First-principles data

SiS₂ (P2₁/c), point defect Al(Si), at the chemical potential limit most favorable to the defect / r2SCAN+rVV10 with HSE06 band edges (remark: further charges may be stable) / formation energy in the 0 charge state with the Fermi level at the valence band maximum 1.12 eV / formation energy in the -1 charge state with the Fermi level at the valence band maximum 2.28 eV
Be₂SeS (I4̄2d), point defect Beᵢ, at the chemical potential limit most favorable to the defect / r2SCAN with HSE06 band edges (remark: further charges may be stable) / formation energy in the +2 charge state with the Fermi level at the valence band maximum -1.04 eV / formation energy in the +1 charge state with the Fermi level at the valence band maximum 1.82 eV / formation energy in the 0 charge state with the Fermi level at the valence band maximum 4.64 eV
KCuZrSe₃ (Cmcm), point defect V(K), at the chemical potential limit most favorable to the defect / r2SCAN with HSE06 band edges / formation energy in the 0 charge state with the Fermi level at the valence band maximum 0.12 eV / formation energy in the -1 charge state with the Fermi level at the valence band maximum 0.12 eV
Na₂MgSi₅O₁₂ clinopyroxene, point defect Si(Mg), at the chemical potential limit most favorable to the defect / r2SCAN with HSE06 band edges (remark: further charges may be stable) / formation energy in the +2 charge state with the Fermi level at the valence band maximum -4.97 eV / formation energy in the 0 charge state with the Fermi level at the valence band maximum 4.17 eV
Sr₃AlSb₃ (Cmce), point defect Te(Sb), Wyckoff position 16g (0.16, 0.21, 0.62), chemical potential limit giving the lowest defect formation energy / r2SCAN+rVV10 with HSE06 band edges (remark: further charges may be stable) / formation energy in the +1 charge state with the Fermi level at the valence band maximum 0.02 eV / formation energy in the 0 charge state with the Fermi level at the valence band maximum 1.02 eV
PtOF₂ (Pca2₁), point defect Oᵢ, equilibrated with the crystal's decomposition phases / r2SCAN+rVV10 with HSE06 band edges / formation energy in the 0 charge state with the Fermi level at the valence band maximum 2.96 eV
scheelite-type ScVO₄ (I4₁/a), point defect Fe(Sc), at the chemical potential limit most favorable to the defect / r2SCAN with HSE06 band edges (remark: further charges may be stable) / formation energy in the +3 charge state with the Fermi level at the valence band maximum -0.05 eV / formation energy in the +2 charge state with the Fermi level at the valence band maximum -0.15 eV / formation energy in the +1 charge state with the Fermi level at the valence band maximum 0.48 eV / formation energy in the 0 charge state with the Fermi level at the valence band maximum 0.98 eV / formation energy in the -1 charge state with the Fermi level at the valence band maximum 3.72 eV / formation energy in the -2 charge state with the Fermi level at the valence band maximum 7.85 eV
scheelite-type SrCrO₄, point defect Tm(Sr), at the chemical potential limit most favorable to the defect / r2SCAN with HSE06 band edges (remark: further charges may be stable) / formation energy in the +1 charge state with the Fermi level at the valence band maximum -2.04 eV / formation energy in the 0 charge state with the Fermi level at the valence band maximum 0.81 eV
Ga₄SbAs₃ (P4̄3m), point defect O(As), at the chemical potential limit most favorable to the defect / r2SCAN+rVV10 with HSE06 band edges / formation energy in the +1 charge state with the Fermi level at the valence band maximum 1.90 eV / formation energy in the 0 charge state with the Fermi level at the valence band maximum 2.46 eV / formation energy in the -1 charge state with the Fermi level at the valence band maximum 2.54 eV
Li3SmSb2 (P-3m1), Mg on Sm's site, in the growth that favours it most / r2SCAN with HSE06 band edges / formation energy in the 0 charge state with the Fermi level at the valence band maximum 0.66 eV / formation energy in the -1 charge state with the Fermi level at the valence band maximum 0.67 eV
As2SO6 (P21212), Sn on As's site, in the growth that favours it most / r2SCAN+rVV10 with HSE06 band edges / formation energy in the +1 charge state with the Fermi level at the valence band maximum 0.38 eV / formation energy in the 0 charge state with the Fermi level at the valence band maximum 1.85 eV / formation energy in the -1 charge state with the Fermi level at the valence band maximum 3.71 eV
KS₂O₃ (Cc), point defect Cl(O), 4a site (0.12, 0.06, 0.44), most favorable growth conditions for the defect / r2SCAN with HSE06 band edges / formation energy in the +1 charge state with the Fermi level at the valence band maximum -0.02 eV / formation energy in the 0 charge state with the Fermi level at the valence band maximum 1.48 eV / formation energy in the -1 charge state with the Fermi level at the valence band maximum 4.28 eV
SrGaAlS4 (P4/nbm), Ga vacancy, in the growth that favours it most / r2SCAN with HSE06 band edges (remark: further charges may be stable) / formation energy in the -3 charge state with the Fermi level at the valence band maximum 9.15 eV
1T-HfS₂ (P3̄m1), point defect Hᵢ, at the chemical potential limit most favorable to the defect / r2SCAN+rVV10 with HSE06 band edges / formation energy in the +1 charge state with the Fermi level at the valence band maximum 0.01 eV / formation energy in the -1 charge state with the Fermi level at the valence band maximum 3.36 eV
HgZnS₂ (Pmn2₁), point defect S(Hg), at the chemical potential limit most favorable to the defect / r2SCAN with HSE06 band edges (remark: further charges may be stable) / formation energy in the +2 charge state with the Fermi level at the valence band maximum 0.67 eV / formation energy in the +1 charge state with the Fermi level at the valence band maximum 0.93 eV / formation energy in the 0 charge state with the Fermi level at the valence band maximum 1.49 eV / formation energy in the -1 charge state with the Fermi level at the valence band maximum 2.77 eV / formation energy in the -2 charge state with the Fermi level at the valence band maximum 3.94 eV
Mg₅Se₄S (Immm), point defect N(S), at the chemical potential limit most favorable to the defect / r2SCAN with HSE06 band edges (remark: further charges may be stable) / formation energy in the +1 charge state with the Fermi level at the valence band maximum 2.58 eV / formation energy in the 0 charge state with the Fermi level at the valence band maximum 2.31 eV / formation energy in the -1 charge state with the Fermi level at the valence band maximum 2.48 eV
CdBeTe₂ (I4̄2d), point defect In(Cd), at the chemical potential limit most favorable to the defect / r2SCAN+rVV10 with HSE06 band edges / formation energy in the +1 charge state with the Fermi level at the valence band maximum -0.70 eV / formation energy in the 0 charge state with the Fermi level at the valence band maximum 1.08 eV / formation energy in the -1 charge state with the Fermi level at the valence band maximum 3.05 eV / formation energy in the -2 charge state with the Fermi level at the valence band maximum 6.03 eV / formation energy in the -3 charge state with the Fermi level at the valence band maximum 8.83 eV
Y₄Ti₃GeO₁₄ (R3̄m), point defect Pm(Y), 3a site (0, 0, 0), most favorable growth conditions for the defect / r2SCAN with HSE06 band edges / formation energy in the 0 charge state with the Fermi level at the valence band maximum -0.02 eV
Ba3ThSe5S2 (Imm2), P on S's site, in the growth that favours it most / r2SCAN+rVV10 with HSE06 band edges / formation energy in the +3 charge state with the Fermi level at the valence band maximum 0.93 eV / formation energy in the +2 charge state with the Fermi level at the valence band maximum 1.38 eV / formation energy in the +1 charge state with the Fermi level at the valence band maximum 1.62 eV / formation energy in the 0 charge state with the Fermi level at the valence band maximum 2.27 eV / formation energy in the -1 charge state with the Fermi level at the valence band maximum 3.44 eV
Al₂Se₃ (Cc), point defect Si(Al), 4a site (0, 0.08, 0), most favorable growth conditions for the defect / r2SCAN+rVV10 with HSE06 band edges / formation energy in the +1 charge state with the Fermi level at the valence band maximum -0.58 eV / formation energy in the 0 charge state with the Fermi level at the valence band maximum 1.56 eV / formation energy in the -1 charge state with the Fermi level at the valence band maximum 3.34 eV / formation energy in the -2 charge state with the Fermi level at the valence band maximum 6.52 eV / formation energy in the -3 charge state with the Fermi level at the valence band maximum 9.88 eV
KSrCoH6 (F-43m), Sr on K's site, in equilibrium with the phases into which the crystal would decompose / r2SCAN with HSE06 band edges (remark: further charges may be stable) / formation energy in the +1 charge state with the Fermi level at the valence band maximum -3.92 eV
Ba₂CaTe₃ (P3̄m1), point defect V(Ba), at the chemical potential limit most favorable to the defect / r2SCAN+rVV10 with HSE06 band edges / formation energy in the +2 charge state with the Fermi level at the valence band maximum 1.34 eV / formation energy in the -1 charge state with the Fermi level at the valence band maximum 2.67 eV / formation energy in the -2 charge state with the Fermi level at the valence band maximum 3.35 eV
SrSbS₂F (P1̄), point defect F(S), Wyckoff position 2i (0.22, 0.96, 0.19), at the chemical potential limit that most favours the defect / r2SCAN+rVV10 with HSE06 band edges / formation energy in the +1 charge state with the Fermi level at the valence band maximum -0.48 eV / formation energy in the -1 charge state with the Fermi level at the valence band maximum 3.21 eV
BiInTe2 (R3m), Bi on In's site, in the growth that favours it most / r2SCAN+rVV10 with HSE06 band edges (remark: further charges may be stable; The perfect crystal gains by a distortion that a defect or a carrier set off in another calculation, so it is probably unstable at 0 K, and these numbers are for the undistorted form) / formation energy in the 0 charge state with the Fermi level at the valence band maximum -0.04 eV